Computed values

Q: What does PBEsol+DMFT give for tetragonal Ni6PtCr in P4/mmm?
A: The electronic heat capacity coefficient γ is 56.128 mJ/(mol K²).

Task: estimate the PBEsol+DMFT result for a sheet of RuS in P4/nmm (1 layer).
Answer: electronic heat capacity coefficient γ 1.414 mJ/(mol K²)

Task: estimate the PBEsol+DMFT result for trigonal Cr3Ta2C2N3 in P3m1 ((0001) in-plane biaxial strain of -2.25%).
Answer: electronic heat capacity coefficient γ 6.89 mJ/(mol K²)

Task: estimate the PBEsol+DMFT result for cubic Mo3Sb in Pm-3n.
Answer: electronic heat capacity coefficient γ 6.252 mJ/(mol K²)

Task: estimate the PBEsol+DMFT result for tetragonal Pb2Ru2Sr in I4/mmm.
Answer: electronic heat capacity coefficient γ 7.060 mJ/(mol K²)

Task: estimate the PBEsol+DMFT result for tetragonal NbHfSc2Ge2 in P-4m2.
Answer: electronic heat capacity coefficient γ 12.054 mJ/(mol K²)

Task: estimate the PBEsol+DMFT result for RuZn3 in I4/mmm.
Answer: electronic heat capacity coefficient γ 5.084 mJ/(mol K²)

Task: estimate the PBEsol+DMFT result for the (100) facet of tetragonal NiCo2Mo in I-4m2 (3.5 Å slab).
Answer: electronic heat capacity coefficient γ 39.400 mJ/(mol K²)

Q: What does PBEsol+DMFT give for Sr2Rh3Al in R-3m?
A: The electronic heat capacity coefficient γ is 6.366 mJ/(mol K²).

Q: What does PBEsol+DMFT give for β-MoGe2 in I4/mmm (+4.5% shear strain between [001] and [100])?
A: The electronic heat capacity coefficient γ is 1.395 mJ/(mol K²).

Task: estimate the PBEsol+DMFT result for B20 MnSi ((001) in-plane biaxial strain of +0.75%).
Answer: electronic heat capacity coefficient γ 13.582 mJ/(mol K²)
Experimentally, unstrained MnSi (B20, P213) has a Sommerfeld coefficient of 36 mJ/(mol K²) (helical magnetic state).

Q: What does PBEsol+DMFT give for tetragonal Pd2KP2 in I4/mmm?
A: The electronic heat capacity coefficient γ is 5.095 mJ/(mol K²).